{"formula": "Ga4 Nb1 Ni5", "sg": "P4/mmm, No. 123", "xc": "DFT-r2SCAN", "reflectance (450 nm) [%]": 45, "reflectance (550 nm) [%]": 43, "reflectance (633 nm) [%]": 46, "reflectance (650 nm) [%]": 47}
{"formula": "Cu1 Ga1 Y2", "sg": "P4/mmm, No. 123", "xc": "DFT-r2SCAN", "reflectance (450 nm) [%]": 47, "reflectance (550 nm) [%]": 48, "reflectance (633 nm) [%]": 49, "reflectance (650 nm) [%]": 50}
{"formula": "Ag1 Au3 Ba2 Sn4", "sg": "P-4m2, No. 115", "xc": "DFT-r2SCAN", "reflectance (450 nm) [%]": 48, "reflectance (550 nm) [%]": 45, "reflectance (633 nm) [%]": 50, "reflectance (650 nm) [%]": 52}
{"formula": "CuAgZn6", "sg": "P-6m2", "xc": "DFT-r2SCAN", "reflectance (450 nm) [%]": 70, "reflectance (550 nm) [%]": 63, "reflectance (633 nm) [%]": 52, "reflectance (650 nm) [%]": 49}
{"formula": "ordered Zr0.5Ti0.5Zn3", "sg": "P-6m2, No. 187", "xc": "DFT-r2SCAN", "reflectance (450 nm) [%]": 49, "reflectance (550 nm) [%]": 49, "reflectance (633 nm) [%]": 50, "reflectance (650 nm) [%]": 53}
{"formula": "As1 Au2 Ba1 Sb1", "sg": "P21/m, No. 11", "xc": "r2SCAN+rVV10", "reflectance (450 nm) [%]": 42, "reflectance (550 nm) [%]": 43, "reflectance (633 nm) [%]": 40, "reflectance (650 nm) [%]": 40}
{"formula": "eta-carbide-type Ti3Zn3O", "xc": "DFT-r2SCAN", "reflectance (450 nm) [%]": 44, "reflectance (550 nm) [%]": 48, "reflectance (633 nm) [%]": 51, "reflectance (650 nm) [%]": 52}
{"formula": "B2 Ru5 Sc2 W1", "sg": "P4/mbm, No. 127", "xc": "DFT-r2SCAN", "reflectance (450 nm) [%]": 55, "reflectance (550 nm) [%]": 56, "reflectance (633 nm) [%]": 53, "reflectance (650 nm) [%]": 53}
{"formula": "Ni3 Zr1", "sg": "R-3m, No. 166", "xc": "DFT-r2SCAN", "reflectance (450 nm) [%]": 63, "reflectance (550 nm) [%]": 62, "reflectance (633 nm) [%]": 59, "reflectance (650 nm) [%]": 60}
{"formula": "Ir1 Mg2 Rh2 Zn5", "sg": "P4/mbm, No. 127", "xc": "DFT-r2SCAN", "reflectance (450 nm) [%]": 45, "reflectance (550 nm) [%]": 43, "reflectance (633 nm) [%]": 43, "reflectance (650 nm) [%]": 43}
{"formula": "Al1 Ba1 Mg2", "sg": "Cmcm, No. 63", "xc": "DFT-r2SCAN", "reflectance (450 nm) [%]": 64, "reflectance (550 nm) [%]": 62, "reflectance (633 nm) [%]": 59, "reflectance (650 nm) [%]": 59}
{"formula": "Au3 Ba1 Ga1", "sg": "P4/nmm, No. 129", "xc": "DFT-r2SCAN", "reflectance (450 nm) [%]": 51, "reflectance (550 nm) [%]": 45, "reflectance (633 nm) [%]": 45, "reflectance (650 nm) [%]": 46}
{"formula": "Ba1 Pd6 Sn4", "sg": "P-6m2, No. 187", "xc": "DFT-r2SCAN", "reflectance (450 nm) [%]": 49, "reflectance (550 nm) [%]": 48, "reflectance (633 nm) [%]": 50, "reflectance (650 nm) [%]": 52}
{"formula": "Ga2 Hf1 Pd2", "sg": "Pmmn, No. 59", "xc": "DFT-r2SCAN", "reflectance (450 nm) [%]": 44, "reflectance (550 nm) [%]": 53, "reflectance (633 nm) [%]": 53, "reflectance (650 nm) [%]": 53}
{"formula": "Mo4 P1 Zr9", "sg": "P63/mmc, No. 194", "xc": "DFT-r2SCAN", "reflectance (450 nm) [%]": 56, "reflectance (550 nm) [%]": 59, "reflectance (633 nm) [%]": 58, "reflectance (650 nm) [%]": 58}
{"formula": "K3Li2AlF9", "sg": "P-3m1", "xc": "DFT-r2SCAN", "reflectance (450 nm) [%]": 2, "reflectance (550 nm) [%]": 1, "reflectance (633 nm) [%]": 1, "reflectance (650 nm) [%]": 1}
{"formula": "Sc2IrAgC", "sg": "P4/mmm", "xc": "DFT-r2SCAN", "reflectance (450 nm) [%]": 39, "reflectance (550 nm) [%]": 50, "reflectance (633 nm) [%]": 49, "reflectance (650 nm) [%]": 49}
{"formula": "Ca1 Ge1 H1 Ni1", "sg": "P4/nmm, No. 129", "xc": "DFT-r2SCAN", "reflectance (450 nm) [%]": 32, "reflectance (550 nm) [%]": 41, "reflectance (633 nm) [%]": 50, "reflectance (650 nm) [%]": 51}
{"formula": "FeCo2Ga4", "sg": "I4/mmm", "xc": "DFT-r2SCAN", "reflectance (450 nm) [%]": 47, "reflectance (550 nm) [%]": 47, "reflectance (633 nm) [%]": 52, "reflectance (650 nm) [%]": 54}
{"formula": "Cu1 Pt9 Ta2", "sg": "P4/mmm, No. 123", "xc": "DFT-r2SCAN", "reflectance (450 nm) [%]": 58, "reflectance (550 nm) [%]": 61, "reflectance (633 nm) [%]": 58, "reflectance (650 nm) [%]": 58}
{"formula": "Al11 Ba1 Rh1", "sg": "C2/m, No. 12", "xc": "DFT-r2SCAN", "reflectance (450 nm) [%]": 70, "reflectance (550 nm) [%]": 72, "reflectance (633 nm) [%]": 73, "reflectance (650 nm) [%]": 73}
{"formula": "Hf2 N2 Zr1", "sg": "R-3m, No. 166", "xc": "DFT-r2SCAN", "reflectance (450 nm) [%]": 48, "reflectance (550 nm) [%]": 52, "reflectance (633 nm) [%]": 59, "reflectance (650 nm) [%]": 59}
{"formula": "Ir1 Mg2 Sc3", "sg": "Cmmm, No. 65", "xc": "DFT-r2SCAN", "reflectance (450 nm) [%]": 45, "reflectance (550 nm) [%]": 55, "reflectance (633 nm) [%]": 58, "reflectance (650 nm) [%]": 58}
{"formula": "La3 Pt2 Si3", "sg": "Cmcm, No. 63", "xc": "DFT-r2SCAN", "reflectance (450 nm) [%]": 40, "reflectance (550 nm) [%]": 42, "reflectance (633 nm) [%]": 46, "reflectance (650 nm) [%]": 46}
{"formula": "Si4 Sr3", "sg": "Immm, No. 71", "xc": "DFT-r2SCAN", "reflectance (450 nm) [%]": 38, "reflectance (550 nm) [%]": 26, "reflectance (633 nm) [%]": 26, "reflectance (650 nm) [%]": 25}
{"formula": "Mg1 Sc6 Zn5", "sg": "Immm, No. 71", "xc": "DFT-r2SCAN", "reflectance (450 nm) [%]": 49, "reflectance (550 nm) [%]": 51, "reflectance (633 nm) [%]": 51, "reflectance (650 nm) [%]": 51}
{"formula": "As3 Nb4", "sg": "Cmcm, No. 63", "xc": "DFT-r2SCAN", "reflectance (450 nm) [%]": 49, "reflectance (550 nm) [%]": 52, "reflectance (633 nm) [%]": 54, "reflectance (650 nm) [%]": 54}
{"formula": "Y5TeS4", "sg": "C2/m", "xc": "DFT-r2SCAN", "reflectance (450 nm) [%]": 24, "reflectance (550 nm) [%]": 54, "reflectance (633 nm) [%]": 69, "reflectance (650 nm) [%]": 71}
{"formula": "B6 Ta2 Y1", "sg": "P6/mmm, No. 191", "xc": "DFT-r2SCAN", "reflectance (450 nm) [%]": 46, "reflectance (550 nm) [%]": 47, "reflectance (633 nm) [%]": 50, "reflectance (650 nm) [%]": 51}
{"formula": "Ge2 In1 Ni3", "sg": "P6/mmm, No. 191", "xc": "DFT-r2SCAN", "reflectance (450 nm) [%]": 35, "reflectance (550 nm) [%]": 57, "reflectance (633 nm) [%]": 62, "reflectance (650 nm) [%]": 62}
{"formula": "YPd2Al", "sg": "R-3m", "xc": "DFT-r2SCAN", "reflectance (450 nm) [%]": 41, "reflectance (550 nm) [%]": 50, "reflectance (633 nm) [%]": 63, "reflectance (650 nm) [%]": 65}
{"formula": "Mg3Rh2Ga4", "sg": "C2/m", "xc": "DFT-r2SCAN", "reflectance (450 nm) [%]": 47, "reflectance (550 nm) [%]": 50, "reflectance (633 nm) [%]": 53, "reflectance (650 nm) [%]": 54}